Simulation summary

According to DFT (r2SCAN), ZnInVO4F2 [#33] has a formation energy from the elements of -2.38 eV/atom.
At the hybrid DFT (HSE06) level, Th7Rh3 [P63mc] shows a formation energy from the elements of -0.70 eV/atom. In the lab, it shows a formation enthalpy of -757.3 kJ/mol (hexagonal, 298 K).
According to r2SCAN+rVV10, a random substitutional alloy of Pb0.5Y0.5Te [#225] (remark: The cell didn't keep the structure that is given, since its atoms moved up to 2.0 Å from their sites, so its values are those of a distorted form) has a formation energy from the elements of -1.02 eV/atom.
At the r2SCAN+U level, CoGa7Mo8O32 [#42] shows a formation energy from the elements of -1.98 eV/atom.
According to r2SCAN+SOC, Sc4TiIr5 [#123] (remark: doubtful: it includes the strain energy of another functional's geometry) has a formation energy from the elements of -1.07 eV/atom.
At the r2SCAN+D3(BJ)-ATM level, Ca3PdIn3Sn2 [#189] shows a formation energy from the elements of -0.71 eV/atom.
According to r2SCAN+U+rVV10, KHgMnCl5 [#15] has a formation energy from the elements of -1.43 eV/atom.
According to r2SCAN+rVV10, RbOCN [#57] has a formation energy from the elements of -1.11 eV/atom.
At the MACE-MPA-0 (machine-learned potential) level, MgSc2TiO [#123] shows a formation energy from the elements of -1.15 eV/atom.
According to DFT (r2SCAN), KPd(SO4)2 [#12] has a formation energy from the elements of -1.37 eV/atom.
At the BEEF-vdW level, Sr2Ca2Sb2Te [I4/mmm] shows a formation energy from the elements of -0.95 eV/atom.
According to DFT (LDA), chalcopyrite AgAlS2 [#122] has a formation energy from the elements of -0.84 eV/atom.